Simulation summary

## tetragonal HgZnSn$_{2}$Sb$_{4}$ [#82]
r2SCAN+rVV10 results
cell volume: 522.4 Å³
number of atoms in the cell: 16

## Hf2FeCu [P4/mmm]
r2SCAN-L results
cell volume: 64.23 Å³
number of formula units Z: 1

## Th3P4-type La$_{3}$S$_{4}$
revPBE results
cell volume (28 atoms): 682.9 Å³

## fcc argon
rVV10 results
cell volume: 136.4 Å³
number of atoms in the cell: 4